crystal  space group  method  result
Cu$_{2}$InAlS$_{4}$  I$\bar{4}$  r2SCAN  electronic permittivity 6.92; ionic permittivity 2.42; refractive index 2.63; birefringence 0.010; reflectance below the gap 0.202; electronic polarisability 25.0 Å³ per formula unit
Rb$_{3}$ReO$_{5}$  P$\bar{1}$  r2SCAN0  electronic permittivity 2.48; lowest optical vibration at Γ 31 cm⁻¹; highest vibration at Γ, with the longitudinal shift 929 cm⁻¹
SrGaIrO$_{5}$  C2/c  r2SCAN and PBEsol+U  electronic permittivity 11.6; ionic permittivity 10.6; refractive index 3.40; birefringence 1.343; reflectance below the gap 0.298; electronic polarisability 19.4 Å³ per formula unit
BaNb$_{2}$F$_{12}$  P1  r2SCAN  electronic permittivity 2.20; ionic permittivity 4.26; refractive index 1.48; birefringence 0.025; reflectance below the gap 0.038; electronic polarisability 16.8 Å³ per formula unit